Calculated properties

Li2TiN2 (P-3m1) | LDA+U | unit-cell volume: 42.17 Å³ | number of atoms in the cell: 5